MgAg4Zn8 (Pmm2)
functional: r2SCAN
unscreened Drude ħω_p: 6.97 eV
lowest unscreened intraband plasma energy over electric-field directions: 5.87 eV
position of the lowest plasmon resonance: 10.05 eV
localised surface plasmon Q factor (−ε_1/ε_2) for 633 nm light: 1.0
solar absorptance of an opaque sample: 21 %
light transmittance τ_v of a 10 nm layer: 25 %

La2GeP (Cmcm)
functional: r2SCAN+rVV10
average volume per atom: 27 Å³ per atom

a-O60Sc40, Br substituting for O
functional: HSE06
remark: this method failed its lab check; a learned potential made the glass
standard deviation over sites of the +1/0 transition level above the valence band edge: 0.12 eV
standard deviation over sites of the 0/-1 transition level above the valence band edge: 0.11 eV

PdTe7O15 (P1), (111) surface
functional: r2SCAN+rVV10
surface formation energy: 0.6 J m-2

Cs2Hg3Ge2S8 (P-1)
functional: r2SCAN+rVV10
G: 9.4 GPa
elastic modulus (E): 24.6 GPa
Poisson ratio (ν): 0.30
volumetric mass density: 5.06 g/cm^3
incompressibility K: 19.7 GPa
Ranganathan–Ostoja-Starzewski anisotropy index: 1.5

CsRbTe2 (Pmc21)
functional: PET-OMAD-S (machine-learned potential)
compression modulus: 14 GPa

Ca5Sn2P6 (Pbam)
functional: r2SCAN
isochoric specific heat capacity (298 K): 0.480 kJ/(kg K)

K3Bi2PuS6 (C2/m)
functional: r2SCAN+rVV10
E_hull: 0.0 meV per atom
cohesive energy (E_coh): 3.80 eV atom⁻¹
volumetric mass density: 5.01 g/cm^3
formation energy per atom including spin-orbit coupling: -1.229 eV atom⁻¹

Sc3C2 (R-3c)
functional: r2SCAN
E_form: -0.6 eV atom⁻¹

NbNi6Zn5 (P2/m)
functional: r2SCAN
second-order elastic constant C44: 85.9 GPa
second-order elastic constant C55: 28.9 GPa
second-order elastic constant C66: 89.4 GPa
second-order elastic constant C15: -22.5 GPa
second-order elastic constant C25: 24.3 GPa
second-order elastic constant C35: 0.9 GPa

Ba3YZn4 (P4/mmm)
functional: PBEsol
E_form: -0.2 eV atom⁻¹

Ca2AtBr3 (R-3m)
functional: r2SCAN+rVV10
Bader partial charge averaged over Ca sites: 1.54 e
Bader partial charge averaged over At sites: -0.70 e
Bader partial charge averaged over Br sites: -0.79 e

HoPO4 (I41/amd), at 300 K
functional: r2SCAN
lattice component of thermal conductivity (κ_l): 16 W/m·K
κ_L (isotopically pure): 16 W/m·K
κ_L at 100 nm grain size: 8.6 W/m·K
thermal diffusivity due to phonons: 6.9 mm²/s
isochoric heat capacity Cv: 2.33 MJ/(m³ K)
heat-capacity-weighted anharmonic linewidth (% of frequency): 1.1

AuAlSe2 (C2)
functional: r2SCAN+rVV10
exfoliation energy: 21.2 meV Å⁻²
layer exfoliation energy (ΔE_exf): 69 meV per atom
single-layer ionisation potential: 5.72 eV

cubic perovskite sodium antimonate, (211) surface
functional: r2SCAN
surface IP: 6.7 eV

CsMnP (P4/nmm), at 300 kelvin
functional: r2SCAN+rVV10
median speed of heat-carrying phonons along the lowest-κ direction: 0.89 km s⁻¹
median lifetime of phonons carrying heat along the worst-conducting direction: 20 ps

Ga2Al5P7 (R3m), -1% uniaxial strain parallel to [11-20]
functional: PBEsol
hole effective mass (harmonic mean over directions): 0.336 m_0
energy relative to the unstrained structure: 0.848 meV per atom
uniaxial stress σ (positive in tension): -1.297 GPa

GaAlBi (P-1)
functional: r2SCAN
Fermi-level DOS projected onto Ga 4s orbitals (per eV per Ga atom): 0.11
Fermi-level DOS projected onto Ga 4p orbitals (per eV per Ga atom): 0.26
Fermi-level DOS projected onto Al 3p orbitals (per eV per Al atom): 0.23
Fermi-level DOS projected onto Bi 6s orbitals (per eV per Bi atom): 0.052
Fermi-level DOS projected onto Bi 6p orbitals (per eV per Bi atom): 0.35

V2IrPt8 (C2/m)
functional: r2SCAN
EFG V_zz (V): -1.49 ×10²¹ V/m²
V quadrupolar coupling magnitude: 1.87 MHz
frequency of the uppermost V NQR line: 0.396 MHz

Sc2CuAl8 (P4/mmm)
functional: r2SCAN
bare plasma frequency ω_pl: 4.75 eV
RMS Fermi velocity: 6.28 ×10⁵ m/s
ρ_0 × λ: 16.1 ×10⁻¹⁶ Ω m²
min. plasma freq.: 3.47 eV
largest principal plasma frequency: 5.28 eV
resistivity–mean free path product along the best axis: 13.9 ×10⁻¹⁶ Ω m²

Sb8Te3 (R-3m)
functional: r2SCAN+rVV10
E_form: -0.1 eV atom⁻¹

Mg2RhAl3 (R-3m)
functional: PBEsol
E_form: -0.4 eV atom⁻¹

SrNi2P2 (I4/mmm)
functional: r2SCAN
sum of the elastic compliance constants s11 and s12 at 0 K: 7.80 1/TPa
elastic compliance constant s13 at T = 0 K: -5.24 1/TPa
elastic compliance constant s33 at T = 0 K: 18.5 1/TPa

Mg2Zn3Ga3 (Pmmm)
functional: r2SCAN
remark: metallic, and in good metals electrons carry most of the heat
bulk/shear modulus ratio: 2.78
longitudinal acoustic velocity: 4.14 km s⁻¹
S-wave velocity V_S: 2.04 km s⁻¹
Debye-averaged speed of sound: 2.29 km s⁻¹
Debye temperature (Θ_D): 268 K
theoretical minimum κ_L: 0.70 W/m·K

SrPt3Si2 (P63/mmc)
functional: r2SCAN
absorption cross section per unit volume of a small sphere in water from 400 to 700 nm: 24 μm²/μm³
absorption cross section per unit volume of a small sphere in water from 700 to 1350 nm: 3.0 μm²/μm³

Sc2Se3(001)/MgS(100) interface
functional: r2SCAN+rVV10 with HSE06 band edges
valence band offset of Sc2Se3 with respect to MgS: 1.13 eV
conduction band offset of Sc2Se3 with respect to MgS: -1.45 eV

Pnma NdBO3(101) on Pca21 ZrO2(100)
functional: r2SCAN+rVV10
ideal work of separation: 1.53 J m-2
minimum atom–atom distance between film and substrate: 1.55 Å
interfacial dipole energy: -1.26 eV

ZnMnAlS4 (Imma), at 300 K
functional: r2SCAN
remark: metallic, and in good metals electrons carry most of the heat; the lattice part leaves out scattering by electrons, so may be too high
lattice thermal conductivity κ_L in the a direction: 7.3 W/m·K
κ_lat (b axis): 7.6 W/m·K
κ_L along c: 8.1 W/m·K

BaPaMoO6 (P-31c)
functional: HSE06
magnitude of the largest Mo magnetic moment within atomic spheres: 0.53 μB

La4AuGaN (Cmcm)
functional: r2SCAN
Ga 4s PDOS per atom integrated over occupied states: 1.2
occupied Ga 4s band centre relative to E_F: -5.69 eV
Ga 4p PDOS per atom integrated over occupied states: 2.2
occupied Ga 4p band centre relative to E_F: -1.00 eV
N 2p PDOS per atom integrated over occupied states: 3.9
occupied N 2p band centre relative to E_F: -2.92 eV

AuTe2Se (C2/m)
functional: r2SCAN+rVV10
bare plasma frequency ω_pl: 7.11 eV
RMS Fermi velocity: 10.0 ×10⁵ m/s
ρ_0 × λ: 10.4 ×10⁻¹⁶ Ω m²
min. plasma freq.: 5.45 eV
largest principal plasma frequency: 9.30 eV
resistivity–mean free path product along the best axis: 6.70 ×10⁻¹⁶ Ω m²

VCo6Si (P4/mmm)
functional: r2SCAN
ρλ along the worst axis: 11.7 ×10⁻¹⁶ Ω m²
transport spin polarization P_t: -15 %